Computed values

SiSeS (Cmmm) / HSE06 / computed minimum direct energy gap: 4.18 eV / volumetric mass density: 2.07 g cm⁻³ / formation energy with respect to competing phases: 6 meV atom⁻¹; vs experiment: SiSeS (phase not stated): density 2.63 g/cm³ (orthorhombic, shock-synthesised)
SrEr₂O₄ (Pnma) / HSE06 / volumetric mass density: 8.11 g cm⁻³ / formation energy with respect to competing phases: -5 meV atom⁻¹